Calculated properties

formula & space group & theory & direct-transition absorption onset at α = 10 × 10⁴ cm⁻¹ [eV] & limiting efficiency of a 0.5-micrometre-thick solar cell based on the direct absorption spectrum [%] \\
\hline
Ta$_{2}$Ce$_{5}$O$_{12}$ & No. 12 & r²SCAN+U shifted to the HSE06 gap & 1.84 & 21.6 \\